Simulation summary

monoclinic Tl5BiS4 [C2/m, no. 12] was studied in r2SCAN + SOC, where its valence spin splitting equals 0.00 meV, its valence spin splitting coefficient α equals 0.00 eV Å, its conduction spin splitting equals 0.00 meV and its conduction spin splitting coefficient α equals 0.00 eV Å. Within r2SCAN meta-GGA, rhombohedral Pd5Pt3 [R-3m, no. 166] is found to have a volume of 15.1 Å³/atom. Electrons as charge carriers in cubic VRuAs [F-43m, no. 216] was studied in HSE06 + SOC, where its highest power factor over relaxation time (300 K) equals 32 ×10¹⁰ W/(m K² s) and its highest power factor over relaxation time (600 K) equals 100 ×10¹⁰ W/(m K² s). Within r2SCAN+U, tetragonal spinel copper chromite is found to have a calculated least direct gap of 0.27 eV. Within r2SCAN meta-GGA, trigonal Hf6CN2 [P-31m, no. 162] is found to have a volume of 15.8 Å³/atom. Within r2SCAN meta-GGA, orthorhombic YAuOTe [Cmme, no. 67] is found to have an energy above hull of 80 meV/atom, a cohesive energy of 5.15 eV/atom, a density of 8.51 g/cm³ and a formation energy with spin-orbit coupling of -1.972 eV/atom. Within DFT (PBEsol), VPdPt [Fddd] is found to have a volume of 14.0 Å³/atom. trigonal Sn2Sc2Te5 [P-3m1, no. 164] was studied in HSE06 hybrid DFT, where its calculated smallest direct gap equals 0.883 eV.